Computed values

r²SCAN+U fit to orders run on MnPdF₄ (manganese palladium fluoride) (Pmn2₁) finished: spin-wave velocity vsw from exchange constants fitted to different magnetic orders = 9.2 km s⁻¹, mean-field Néel temperature T_N from energy mapping = 339 K